{"compound": "Os8Al4Ge3Si6", "space_group": "Cc", "method": "HSE06", "calculated smallest direct gap [eV]": 1.26}
{"compound": "CoPt4", "space_group": "R-3m, #166", "method": "r²SCAN+SOC", "Co orbital magnetic moment (spin quantization axis along c) [μ_B]": 0.102}
{"compound": "Pt2In2Ga", "space_group": "Immm, #71", "method": "r2SCAN", "real relative permittivity (n² − k²) at 633 nm": -5.6, "ε_2 at 633 nm": 14}
{"compound": "Mn3Fe4V6O24", "space_group": "P-1, #2", "method": "r²SCAN+U", "shear modulus [GPa]": 43.6, "Young's modulus E [GPa]": 114, "Poisson's ratio (μ)": 0.31, "density [g cm⁻³]": 3.80, "bulk modulus [GPa]": 97.5, "Ranganathan–Ostoja-Starzewski anisotropy index": 0.26}
{"compound": "K3CoO2", "space_group": "Pnma, #62", "method": "r2SCAN", "E above hull [meV atom⁻¹]": 0.0, "E_coh per atom [eV/atom]": 3.38, "density [g cm⁻³]": 2.70}
{"compound": "CH3Cl", "space_group": "P2_1/c, #14", "system": "at 2 GPa", "method": "rev-vdW-DF2", "mean atomic volume [A^3/atom]": 10.4}
{"compound": "CaAg2Te2", "space_group": "P-3m1, #164", "method": "HSE06+SOC", "S (undoped, τ ∝ 1/DOS, 900 K) [μV K⁻¹]": -842}
{"compound": "CoNiCuGe", "space_group": "F-43m", "method": "r2SCAN", "Fermi-level DOS projected onto Co 3d orbitals (per eV per Co atom)": 0.43, "Fermi-level DOS projected onto Ni 3d orbitals (per eV per Ni atom)": 0.32, "Fermi-level DOS projected onto Cu 3d orbitals (per eV per Cu atom)": 0.13, "Fermi-level DOS projected onto Ge 4s orbitals (per eV per Ge atom)": 0.027, "Fermi-level DOS projected onto Ge 4p orbitals (per eV per Ge atom)": 0.21}
{"compound": "IrAsS4", "space_group": "C2/m, #12", "method": "HSE06+SOC", "intrinsic electrical conductivity in the most conductive direction divided by the relaxation time at 600 K [×10¹⁸ per Ω m s]": 0.0016, "intrinsic electrical conductivity in the most conductive direction divided by the relaxation time at 900 K [×10¹⁸ per Ω m s]": 0.065, "second-largest eigenvalue of the σ/τ tensor at zero doping and 600 K [×10¹⁸ per Ω m s]": 0.0013, "second-largest eigenvalue of the σ/τ tensor at zero doping and 900 K [×10¹⁸ per Ω m s]": 0.049, "electrical conductivity divided by relaxation time (undoped, third-best conducting axis, 600 K) [×10¹⁸ per Ω m s]": 0.00048, "electrical conductivity divided by relaxation time (undoped, third-best conducting axis, 900 K) [×10¹⁸ per Ω m s]": 0.017}
{"compound": "MgBe2H6(011)", "space_group": "C2/c, #15", "method": "r2SCAN", "surface energy [J m⁻²]": 0.38}
{"compound": "CuZr2N", "space_group": "R-3m, #166", "method": "PET-OMat-S (machine-learned potential)", "shear modulus (VRH average) [GPa]": 63.38, "VRH Young's modulus [GPa]": 163.9, "c11 [GPa]": 252.0, "c12 [GPa]": 89.24, "c13 [GPa]": 98.85, "c33 [GPa]": 148.5}
{"compound": "β-Gd2Mo3O12", "space_group": "P-42_1m, #113", "method": "r²SCAN and HSE06", "electronic dielectric constant": 3.13, "ε_0 − ε_∞": 5.24, "refractive index": 1.77, "birefringence Δn": 0.046, "reflectance in the transparent region below the gap": 0.077, "high-frequency polarizability α_∞ [Å³ per formula unit]": 29.3, "observed": "Gd2Mo3O12 (orthorhombic, Pba2): refractive index = 1.9102 (single crystal, at 532.1 nm, greatest principal value)"}